Formula, Symmetry, System, Theory, Remark, Result
Cs3HSe2O8, C2/m, electrons, HSE06+SOC, -, highest power factor over relaxation time (300 K) 2.9 ×10¹⁰ W/(m K² s); highest power factor over relaxation time (600 K) 8.0 ×10¹⁰ W/(m K² s); highest power factor over relaxation time (900 K) 14 ×10¹⁰ W/(m K² s)
YGa₂BO₆, "C2/c, No. 15", holes in the valence band, HSE06+SOC, -, highest power factor over relaxation time (300 K) 12 ×10¹⁰ W/(m K² s); highest power factor over relaxation time (600 K) 21 ×10¹⁰ W/(m K² s); highest power factor over relaxation time (900 K) 22 ×10¹⁰ W/(m K² s)
InAs, -, holes in the valence band, r2SCAN+SOC, "The undoped crystal's own electrons and holes change the coefficient by 10 μV/K or more up to 10¹⁹ per cm³ at 300 K, up to 10¹⁹ at 600 K and up to 10²⁰ at 900 K, and the second set's often at heavier doping and lower temperature too. Those values, of which some even have their sign reversed, hang on the gap, and on giving electrons and holes the same relaxation time. r2SCAN usually makes a gap too narrow. HSE06 gives these bands a gap of 0.32 eV", highest power factor over relaxation time (300 K) 8.1 ×10¹⁰ W/(m K² s); highest power factor over relaxation time (600 K) 29 ×10¹⁰ W/(m K² s); highest power factor over relaxation time (900 K) 59 ×10¹⁰ W/(m K² s)
MoO₃, "Cmcm, No. 63", holes in the valence band, HSE06+SOC, -, highest power factor over relaxation time (300 K) 32 ×10¹⁰ W/(m K² s); highest power factor over relaxation time (600 K) 63 ×10¹⁰ W/(m K² s); highest power factor over relaxation time (900 K) 86 ×10¹⁰ W/(m K² s)
GaF₃, "Cmcm, No. 63", free carriers (electrons), HSE06+SOC, -, highest power factor over relaxation time (300 K) 3.0 ×10¹⁰ W/(m K² s); highest power factor over relaxation time (600 K) 8.3 ×10¹⁰ W/(m K² s); highest power factor over relaxation time (900 K) 15 ×10¹⁰ W/(m K² s)
BiCuW₂O₈, "P1̄, No. 2", holes in the valence band, HSE06+SOC, -, highest power factor over relaxation time (300 K) 9.4 ×10¹⁰ W/(m K² s); highest power factor over relaxation time (600 K) 13 ×10¹⁰ W/(m K² s); highest power factor over relaxation time (900 K) 12 ×10¹⁰ W/(m K² s)
HgZn₂Te₃, "Cc, No. 9", free carriers (electrons), r2SCAN+SOC, -, "highest power factor over relaxation time (with a coefficient of at least 100 microvolt per K, 600 K) 2.7 ×10¹⁰ W/(m K² s)"
NbVO₅, "Pnma, No. 62", free carriers (electrons), HSE06+SOC, -, highest power factor over relaxation time (300 K) 6.4 ×10¹⁰ W/(m K² s); highest power factor over relaxation time (600 K) 17 ×10¹⁰ W/(m K² s); highest power factor over relaxation time (900 K) 30 ×10¹⁰ W/(m K² s)
sulvanite-type Cu₃TaTe₄, -, holes in the valence band, r2SCAN+SOC, "The undoped crystal's own electrons and holes change the coefficient by 10 μV/K or more up to 10¹⁸ per cm³ at 900 K, and the second set's often at heavier doping and lower temperature too. Those values hang on the gap, and on giving electrons and holes the same relaxation time. r2SCAN usually makes a gap too narrow. HSE06 gives these bands a gap of 1.58 eV", "highest power factor over relaxation time (with a coefficient of at least 100 microvolt per K, 300 K) 5.5 ×10¹⁰ W/(m K² s); highest power factor over relaxation time (with a coefficient of at least 100 microvolt per K, 600 K) 22 ×10¹⁰ W/(m K² s)"
TaVO₅, "Pnma, No. 62", free carriers (electrons), r2SCAN+SOC, -, highest power factor over relaxation time (300 K) 5.0 ×10¹⁰ W/(m K² s); highest power factor over relaxation time (600 K) 13 ×10¹⁰ W/(m K² s); highest power factor over relaxation time (900 K) 21 ×10¹⁰ W/(m K² s)
InGaAlSb₃, "Imm2, No. 44", holes in the valence band, HSE06+SOC, -, highest power factor over relaxation time (300 K) 4.5 ×10¹⁰ W/(m K² s); highest power factor over relaxation time (900 K) 27 ×10¹⁰ W/(m K² s)
Ag2SiTe3, Cmc21, holes, r2SCAN+SOC, "The undoped crystal's own electrons and holes change the coefficient by 10 μV/K or more up to 10¹⁹ per cm³ at 900 K, and the second set's often at heavier doping and lower temperature too. Those values hang on the gap, and on giving electrons and holes the same relaxation time. r2SCAN usually makes a gap too narrow. HSE06 gives these bands a gap of 1.12 eV", highest power factor over relaxation time (300 K) 8.0 ×10¹⁰ W/(m K² s); highest power factor over relaxation time (600 K) 20 ×10¹⁰ W/(m K² s); highest power factor over relaxation time (900 K) 29 ×10¹⁰ W/(m K² s)
LiSr2SiO4F, P21/m, electrons, HSE06+SOC, -, highest power factor over relaxation time (300 K) 2.8 ×10¹⁰ W/(m K² s); highest power factor over relaxation time (600 K) 7.8 ×10¹⁰ W/(m K² s); highest power factor over relaxation time (900 K) 14 ×10¹⁰ W/(m K² s)
NaCu2NbS4, Ama2, electrons, HSE06+SOC, -, "highest power factor over relaxation time (with a coefficient of at least 100 microvolt per K, 300 K) 9.0 ×10¹⁰ W/(m K² s)"
InSn2Br5, I4/mcm, electrons, r2SCAN+SOC, -, highest power factor over relaxation time (300 K) 7.5 ×10¹⁰ W/(m K² s); highest power factor over relaxation time (600 K) 15 ×10¹⁰ W/(m K² s); highest power factor over relaxation time (900 K) 28 ×10¹⁰ W/(m K² s)
zinc-blende BeS, "F4̄3m, No. 216", holes in the valence band, HSE06+SOC, -, "highest power factor over relaxation time (with a coefficient of at least 100 microvolt per K, 300 K) 17 ×10¹⁰ W/(m K² s)"